Computed values

We ran HSE06 on La2Y4Sn3N2 (No. 119) (remark: doubtful: it includes the strain energy of another functional's geometry) and found that its ΔH_mix relative to La6Sn3N2 (I4/mmm) and Y6Sn3N2 (I4/mmm) is 50.30 meV/atom.